Simulation summary

Within r2SCAN meta-GGA, Chevrel-phase MnMo$_6$Se$_8$ [No. 148] is found to have a formation energy relative to the convex hull of 40 meV/atom, a cohesion energy of 4.42 eV per atom, a N(E$_F$) of 0.39 per eV per atom, a bare Sommerfeld coefficient of 13.8 mJ/(mol K²) and a crystallographic density D$_x$ of 6.80 g cm⁻³.
Within r2SCAN meta-GGA, B2 Ga1 O6 Sc1 [No. 148] is found to have a molar heat capacity at constant volume at 50 K of 10 J/(mol K), a molar heat capacity at constant volume at 100 K of 47 J/(mol K), a molar heat capacity at constant volume at 200 K of 113 J/(mol K), a molar heat capacity at constant volume at 298 K of 153 J/(mol K), a molar heat capacity at constant volume at 600 K of 210 J/(mol K) and a molar heat capacity at constant volume at 1000 K of 233 J/(mol K).
Within DFT (PBEsol), rock-salt MgSe [No. 225] is found to have an average linear thermal expansion coefficient at 300 K of 16.75 ppm/K, an overall Grueneisen parameter (T = 300 K) of 1.706, a C$_p$ at 300 K of 48.24 J/(mol K) and an entropy at 298.15 K of 66.22 J/(mol K). Experimentally, MgSe (Fm-3m) has a heat capacity of 47.98 J/(mol K) (rock salt, 298 K) and a standard entropy of 62.76 J/(mol K) (rock salt, 298 K).
chalcopyrite-type ZnSnSb$_2$ was studied in r2SCAN+rVV10, where its S$_{vib}$ at 50 K equals 28.8 J/(mol K), its S$_{vib}$ at 100 K equals 68.8 J/(mol K), its S$_{vib}$ at 200 K equals 127.2 J/(mol K), its S$_{vib}$ at 298 K equals 164.8 J/(mol K), its S$_{vib}$ at 600 K equals 233.2 J/(mol K) and its S$_{vib}$ at 1000 K equals 283.6 J/(mol K).